CoTi3Se6 (No. 148) was studied in r2SCAN, from the optical spectrum, where its plasma energy of the free electrons equals 1.81 eV.